Computed values

Formula  Space group  Theory  Remark  Result
Cs$_2$ZnF$_4$  I4/mmm  r²SCAN  -  net magnetic moment per formula unit 0.00 μB
Zr5Cr  Cmmm  r²SCAN  another spin order may be lower  total magnetic moment per formula unit 1.76 μB
Fe$_2$Pt$_2$CuNi$_2$  C2/m  TM  another spin order may be lower  total magnetic moment 7.58 μB per formula unit
FeAs$_4$  C2/m  r²SCAN  -  net moment per formula unit 0.00 μB
Ga$_9$Ge$_2$SiBiAs$_5$  P3m1  r²SCAN  -  net moment 0.00 μB/formula unit
alpha-TiPd  -  optB86b-vdW  -  net moment per formula unit 0.00 μB
Ti5Cu8Ga3  Pmmm  r²SCAN  the magnetic order is undecided  total spin moment 2.1 μB per formula unit
Sr$_2$FeInO$_5$  Pnma  r2SCAN+U  -  total magnetic moment 0.00 μB/formula unit
ScNbOSe$_3$  C2/m  r2SCAN+rVV10  -  total spin moment 0.00 μB per formula unit
TaVTi2Se8  P-1  HSE06  another spin order may be lower  total magnetic moment per formula unit 2.02 μB
Na$_3$FeSiCO$_7$  P2$_1$/m  PBEsol  not the ground state  total spin moment 5.00 μB/formula unit
Sc$_2$GeO$_5$  C2/c  HSE06  -  magnetic moment 0.00 μB per formula unit